DFT results

TiBa4Sb4 in P42/nmc, K_Ba, in the growth limit that most favours this defect by r2SCAN+rVV10 with HSE06 band edges → defect formation energy ΔHD,q (q = +1, EF = EV) 1.10 eV, defect formation energy ΔHD,q (q = 0, EF = EV) 0.78 eV, defect formation energy ΔHD,q (q = -1, EF = EV) 0.90 eV
AlIn2As3 in I-4m2, free holes by r2SCAN+SOC (remark: The undoped crystal's own electrons and holes change the coefficient by 10 μV/K or more up to 10¹⁸ per cm³ at 900 K, and the second set's often at heavier doping and lower temperature too. Those values hang on the gap, and on giving electrons and holes the same relaxation time. r2SCAN usually makes a gap too narrow. HSE06 gives these bands a gap of 1.03 eV) → (PF/τ)_max (300 K) 7.9 ×10¹⁰ W/(m K² s), (PF/τ)_max (600 K) 27 ×10¹⁰ W/(m K² s), (PF/τ)_max (900 K) 50 ×10¹⁰ W/(m K² s)
amorphous Si0.56N0.44 (2.608 g/cc) by r2SCAN+rVV10 (remark: a learned potential made the glass; this method failed its lab check; its conductivities tend to be low) → harmonic (Allen-Feldman) thermal conductivity at 100 K 0.443 W m⁻¹ K⁻¹, harmonic (Allen-Feldman) thermal conductivity at 150 K 0.669 W m⁻¹ K⁻¹, harmonic (Allen-Feldman) thermal conductivity at 200 K 0.827 W m⁻¹ K⁻¹, harmonic (Allen-Feldman) thermal conductivity at 250 K 0.936 W m⁻¹ K⁻¹, harmonic (Allen-Feldman) thermal conductivity at 400 K 1.11 W m⁻¹ K⁻¹, harmonic (Allen-Feldman) thermal conductivity at 500 K 1.16 W m⁻¹ K⁻¹
Sb2S3 in P21/m by DFT-LDA → reciprocal of the direction-averaged inverse hole effective mass 0.326 m_0
Rh6La2As3 in P-62m by r²SCAN → electronic density of states at the Fermi level N(EF) 0.62 per eV per atom
RuSc5 in C2/m by r²SCAN → electronic density of states at the Fermi level N(EF) 0.77 per eV per atom
(11-20) RhNaSe2 surface in R-3m, thickness t = 7.6 Å by HSE → conduction band minimum below the vacuum level 3.92 eV
GaNiW in P-62m by GGA-PBEsol → elastic stiffness constant C33 256.3 GPa, elastic stiffness constant C44 110.9 GPa, Hill-averaged Poisson ratio 0.378, polycrystalline P-wave velocity 4.905 km/s, transverse acoustic velocity vT in polycrystalline form 2.174 km/s, Debye temperature from elastic wave velocities 308.8 K
TbPmTl2S4 in P2/m by r2SCAN+rVV10 → distance between the nearest terbium and sulfur atoms 2.76 angstrom, distance between the nearest promethium and sulfur atoms 2.81 angstrom, distance between the nearest thallium and sulfur atoms 3.20 angstrom
CdRaOSe in P63mc by r2SCAN+rVV10 → electron DOS effective mass 0.21 m_0, electron effective density of states (Nc) at 300 K 2.4e+18 cm⁻³, E_CB2 − E_CB1 0.56 eV, effective mass of holes 2.9 m_0, valence band DOS mass 9.2 m_0, effective density of states in the valence band at 300 K 7e+20 cm⁻³
CrCaP2O7 in P-1 by r2SCAN+U → ΔEf -2.72 eV atom⁻¹
Al4Si4C7 in R-3m by DD-r2SCANH → calculated energy band gap 1.96 eV
CuPd3Ca2 in R-3m, in the Ca2Pd3Ag lattice by r²SCAN → ρ0 × λ (∥ c) 14.48 10⁻¹⁶ Ω m²
BeCsP in C2/m by r2SCAN+rVV10 shifted to the HSE06 gap → zero-frequency electronic refractive index 2.36, optical dielectric constant 5.58, index of refraction at 589 nm 2.59, long-wavelength Δn 0.373, birefringence at 589 nm 0.574, direct absorption edge (α = 1 μm⁻¹) 2.80 eV
Mo2IrB2 in Pnnm by r²SCAN → elastic stiffness constant C11 524 GPa, elastic stiffness constant C12 170 GPa, elastic stiffness constant C13 266 GPa, elastic stiffness constant C22 567 GPa, elastic stiffness constant C23 261 GPa, elastic stiffness constant C33 450 GPa
In7As5Sb2 in Cm, Vac_Sb^0 (site 1 of 2), supercell size: 42 atoms by HSE → calculated energy gap between occupied and unoccupied states 0.000 eV
Ti6IrZn in Amm2 by r²SCAN → DOS at the Fermi level (SOC included) 0.77 per eV per atom, spin-orbit-corrected cohesive energy E_coh 4.79 eV atom⁻¹
K6Na2MnW6O24·12H2O in R-3m by r2SCAN+U → square root of the c-axis mean-square displacement (MSD) of K at 298 K 0.134 angstrom, u_rms,⊥c(K, 298 K) 0.147 angstrom, square root of the c-axis mean-square displacement (MSD) of Na at 298 K 0.157 angstrom, u_rms,⊥c(Na, 298 K) 0.134 angstrom, square root of the c-axis mean-square displacement (MSD) of Mn at 298 K 0.094 angstrom, u_rms,⊥c(Mn, 298 K) 0.089 angstrom
Nb2ZrCaB8 in Immm by PET-OMat-S (machine-learned potential) → isotropic shear modulus μ (Hill approximation) 203.0 GPa, polycrystalline Young's modulus (Hill) 465.2 GPa, Hill-averaged Poisson ratio 0.146, polycrystalline P-wave velocity 9.391 km/s, transverse acoustic velocity vT in polycrystalline form 6.046 km/s, Debye temperature from elastic wave velocities 915.5 K
Rb3SeO4F in P-43m by HSE → calculated min. direct gap 6.02 eV, calculated band gap in the presence of spin-orbit coupling 6.02 eV
Al5Ga7 in C2/m by r²SCAN → L* (CIELAB colour) 98, a* (CIELAB colour) 0.00, yellowness (b*) 0.00, CIELAB chroma C* 0.00
SrCaCu2H6 in C2/c by r²SCAN → effective mass of electrons 0.38 m_0
Al2O3 (alumina) in R-3m by r²SCAN → ΔEf -3.03 eV atom⁻¹; vs expt.: Al2O3 (corundum, R-3c): formation enthalpy = -1675.7 kJ/mol (single crystal, 298.15 K, combustion calorimetry)
Ba3Ge2N2 in P21/m by r2SCAN+rVV10 → R at λ = 450 nm 32 %, R at λ = 550 nm 34 %, R at λ = 633 nm 33 %, R at λ = 650 nm 32 %